DFT results

Formula & Space group & Functional & ε′(633 nm) & Imaginary part of the dielectric function at 633 nm \\
\hline
yttrium hafnium platinum silicide (YHfPt$_4$Si$_2$) & Amm2, #38 & r2SCAN meta-GGA & 13 & 19 \\
BaMgAu$_2$Al intermetallic & I-4m2, #119 & r2SCAN meta-GGA & -14 & 16 \\
Sr$_2$In intermetallic & Pnma, #62 & r2SCAN meta-GGA & -3.1 & 16 \\
Ca$_2$Ag$_3$Zn intermetallic & Cm, #8 & r2SCAN meta-GGA & -14 & 14 \\
lanthanum zinc silicide (LaZnSi) & Pmmm, #47 & r2SCAN meta-GGA & 5.3 & 15 \\
La$_2$MgCoSn intermetallic & P4/mmm, #123 & r2SCAN meta-GGA & 0.37 & 14 \\
SrPd4Te2 & P42/mnm & r2SCAN meta-GGA & 1.9 & 17 \\
ScCoPtSn intermetallic & F-43m, #216 & r2SCAN meta-GGA & 9.3 & 32 \\